Computed values

With DFT-r2SCAN, we obtain for Sr2MgPd2Al (Ibam) a formation energy of -0.59 eV per atom.

With r2SCAN+rVV10, we obtain for RbGeBr3 (Pna21) a formation energy of -1.19 eV per atom.

Calculations on PtCuLa2O6 (P21/c) with DFT-r2SCAN yield a formation energy of -2.26 eV per atom.

With DFT-r2SCAN, we obtain for IrLa2NaO6 (P21/c) a formation energy of -2.51 eV per atom.